{"compound": "monoclinic titanium aluminide", "space_group": "P2/m", "method": "PET-MAD-S 1.6 (machine-learned potential)", "unit cell volume [Å³]": 97.48, "number of formula units Z": 3}
{"compound": "delta-WN", "space_group": "P-6m2", "method": "optB88-vdW", "unit cell volume (2 atoms) [Å³]": 20.65}
{"compound": "rhombohedral AuCs₅As₂", "space_group": "R3̄m", "method": "DFT-PBEsol", "unit cell volume (hexagonal axes) [Å³]": 921.6, "number of atoms in the cell": 24}
{"compound": "monoclinic Zr₂Hf₂S₇Se", "space_group": "Cm", "method": "DFT-PBEsol", "unit cell volume [Å³]": 545.4, "number of formula units Z": 2}